Simulation summary

r²SCAN gives Ga2Ru3La (P6/mmm, hexagonal) a d ln μ/d ln V of the magnetic moment μ of 1.72 and a B of 154 GPa.
r²SCAN predicts that MnAgZn2 (P4/mmm) has a d ln μ/d ln V of the magnetic moment μ of 0.46 and a B of 101 GPa.
r²SCAN gives RuMnBaAs2 (I-4m2, tetragonal) a d ln μ/d ln V of the magnetic moment μ of 1.15 and a B of 71.2 GPa.
r²SCAN predicts that W2FePt (P4/mmm) has a d ln μ/d ln V of the magnetic moment μ of 1.52 and a B of 271 GPa.
r²SCAN predicts that Al2Sr3SbO9 (P-3m1, trigonal) has a d ln μ/d ln V of the magnetic moment μ of 0.05 and a B of 172 GPa.
r²SCAN gives Al9Mn3Ge (P63/mmc, hexagonal) a d ln μ/d ln V of the magnetic moment μ of 2.04.
r²SCAN predicts that MnRu3 (P63/mmc) has a d ln μ/d ln V of the magnetic moment μ of 1.91 and a B of 234 GPa.
r²SCAN+rVV10 gives Nd3MnBi5 (P63/mcm) (remark: 4f moments left out) a d ln μ/d ln V of the magnetic moment μ of 0.44 and a B of 59.3 GPa.